Calculated properties

SCAN gives monoclinic C8H6S2 in P2_1/c (ε = +1.5% along [001], all other strain components zero) a hole effective mass (harmonic mean over directions) of 5.251 m_0.
DFT-PBEsol predicts that trigonal Cs2Br2ClF3 in P3m1 (remark: doubtful) has a hole effective mass (harmonic mean over directions) of 6.182 m_0.
DFT-r2SCAN gives cassiterite (tin dioxide) (under biaxial strain of -0.75% in the (100) plane) a hole effective mass (harmonic mean over directions) of 1.439 m_0, a strain energy of 1.365 meV/atom and a mean in-plane normal stress in the tension-positive convention of -2.186 GPa.
DFT-r2SCAN gives tetragonal LiMgBN2 in I-4m2 a hole effective mass (harmonic mean over directions) of 1.174 m_0, a G_Hill of 25.56 GPa, a modulus of elasticity (Hill average) of 69.82 GPa, an elastic tensor component C11 of 120.6 GPa and an elastic tensor component C12 of 53.96 GPa.
mBEEF predicts that tetragonal NaAlPo2 in I4/mcm (remark: doubtful) has a hole effective mass (harmonic mean over directions) of 0.408 m_0.
DFT-r2SCAN predicts that trigonal Cd3HgSSe3 in P3m1 has a hole effective mass (harmonic mean over directions) of 0.187 m_0, a G_Hill of 14.78 GPa, a modulus of elasticity (Hill average) of 40.57 GPa, an elastic tensor component C11 of 73.98 GPa and an elastic tensor component C12 of 45.64 GPa.
AM05 gives monoclinic GaSb4As5 in Cm (remark: doubtful) a hole effective mass (harmonic mean over directions) of 0.693 m_0.
DFT-PBEsol predicts that orthorhombic K2MgBrClI2 in Immm has a hole effective mass (harmonic mean over directions) of 1.064 m_0, a G_Hill of 8.45 GPa, a modulus of elasticity (Hill average) of 21.92 GPa, a highest zone-center phonon frequency of the computed cell of 280.1 cm-1, a Poisson's ratio from the Hill-averaged bulk and shear moduli of 0.298 and a longitudinal wave velocity of the polycrystalline aggregate of 2.941 km/s.